Simulation summary

According to r2SCAN+U, DyFeGe2O7 (C2/m) has a dysprosium 5d occupation number per atom of 1.1, a centre of gravity of the occupied Dy 5d states with respect to the top of the valence band of -2.95 eV, an iron 3d occupation number per atom of 5.6, a centre of gravity of the occupied Fe 3d states with respect to the top of the valence band of -5.41 eV, a germanium 4s occupation number per atom of 0.5 and a centre of gravity of the occupied Ge 4s states with respect to the top of the valence band of -7.17 eV.
At the r2SCAN level, LiCaGe₂ (#62) shows a germanium 4s occupation number per atom of 1.5, an occupied Ge 4s band center relative to the Fermi level of -8.40 eV, a germanium 4p occupation number per atom of 3.4 and an occupied Ge 4p band center relative to the Fermi level of -2.46 eV.
According to r2SCAN, MgRu2Ga2 (P4/mbm) has a ruthenium 4d occupation number per atom of 7.7, an occupied Ru 4d band center relative to the Fermi level of -2.13 eV, a gallium 4s occupation number per atom of 1.1, an occupied Ga 4s band center relative to the Fermi level of -7.45 eV, a gallium 4p occupation number per atom of 2.3 and an occupied Ga 4p band center relative to the Fermi level of -3.75 eV.
According to r2SCAN, HfTi₂Ni₉ (#123) has a hafnium 5d occupation number per atom of 3.3, an occupied Hf 5d band center relative to the Fermi level of -4.02 eV, a titanium 3d occupation number per atom of 2.9, an occupied Ti 3d band center relative to the Fermi level of -3.45 eV, a nickel 3d occupation number per atom of 8.8 and an occupied Ni 3d band center relative to the Fermi level of -2.80 eV.
According to r2SCAN, ZrPdCuIn (#216) has a zirconium 4d occupation number per atom of 3.1, an occupied Zr 4d band center relative to the Fermi level of -2.35 eV, a palladium 4d occupation number per atom of 9.2, an occupied Pd 4d band center relative to the Fermi level of -3.54 eV, a copper 3d occupation number per atom of 9.7 and an occupied Cu 3d band center relative to the Fermi level of -3.16 eV.
According to r2SCAN, CuAu₃ZnGa (#11) has a copper 3d occupation number per atom of 9.8, an occupied Cu 3d band center relative to the Fermi level of -2.91 eV, a gold 5d occupation number per atom of 9.7, an occupied Au 5d band center relative to the Fermi level of -4.96 eV, a zinc 3d occupation number per atom of 10 and an occupied Zn 3d band center relative to the Fermi level of -7.71 eV.
According to r2SCAN, MgPdAgGa (#216) has a gallium 4p occupation number per atom of 2.9 and an occupied Ga 4p band center relative to the Fermi level of -3.27 eV.
At the r2SCAN level, Hf4Ru3Rh (Pmmm) shows a hafnium 5d occupation number per atom of 2.8, an occupied Hf 5d band center relative to the Fermi level of -3.35 eV, a ruthenium 4d occupation number per atom of 7.4, an occupied Ru 4d band center relative to the Fermi level of -3.11 eV, a rhodium 4d occupation number per atom of 8.3 and an occupied Rh 4d band center relative to the Fermi level of -3.67 eV.
According to r2SCAN, ScAg₂Ga₂ (#166) has a scandium 3d occupation number per atom of 2.0, an occupied Sc 3d band center relative to the Fermi level of -1.90 eV, a silver 4d occupation number per atom of 9.7, an occupied Ag 4d band center relative to the Fermi level of -5.27 eV, a gallium 4s occupation number per atom of 1.3 and an occupied Ga 4s band center relative to the Fermi level of -6.38 eV.
According to r2SCAN, Sc₃Ir₃Ge₂B (#189) has a germanium 4p occupation number per atom of 3.2, an occupied Ge 4p band center relative to the Fermi level of -3.38 eV, a boron 2p occupation number per atom of 2.6 and an occupied B 2p band center relative to the Fermi level of -4.64 eV.
According to r2SCAN, Ba₂InO₃F (#129) has a barium 5p occupation number per atom of 5.9, a centre of gravity of the occupied Ba 5p states with respect to the top of the valence band of -11.14 eV, an indium 5s occupation number per atom of 0.6, a centre of gravity of the occupied In 5s states with respect to the top of the valence band of -5.04 eV, an indium 5p occupation number per atom of 0.7 and a centre of gravity of the occupied In 5p states with respect to the top of the valence band of -3.04 eV.
According to r2SCAN+rVV10, C₂H₃ClCuN (#62) has a copper 3d occupation number per atom of 9.8, a centre of gravity of the occupied Cu 3d states with respect to the top of the valence band of -0.83 eV, a carbon 2p occupation number per atom of 2.7, a centre of gravity of the occupied C 2p states with respect to the top of the valence band of -6.74 eV, a nitrogen 2p occupation number per atom of 3.7 and a centre of gravity of the occupied N 2p states with respect to the top of the valence band of -5.79 eV.
At the r2SCAN+U level, MnPtTiO₆ (#163) shows an oxygen 2p occupation number per atom of 4.9 and a centre of gravity of the occupied O 2p states with respect to the top of the valence band of -3.60 eV.
At the r2SCAN+U+rVV10 level, Cs₂RbTiCl₆ (#12) shows a cesium 5p occupation number per atom of 6.0, a centre of gravity of the occupied Cs 5p states with respect to the top of the valence band of -7.81 eV, a rubidium 4p occupation number per atom of 6.0, a centre of gravity of the occupied Rb 4p states with respect to the top of the valence band of -10.18 eV, a titanium 3d occupation number per atom of 2.4 and a chlorine 3p occupation number per atom of 5.6.
At the r2SCAN level, Na₂Al₂Si₃O₁₀·2H₂O (#43) shows an oxygen 2p occupation number per atom of 5.2 and a centre of gravity of the occupied O 2p states with respect to the top of the valence band of -2.59 eV.
At the r2SCAN level, Sr₂Pt₆GaB (#166) shows a boron 2p occupation number per atom of 2.7 and an occupied B 2p band center relative to the Fermi level of -4.98 eV.